We ran r2SCAN+U on triclinic Li₄MnVW₂O₁₂ [P1, triclinic] and found that its formation energy per atom is -2.3 eV/atom.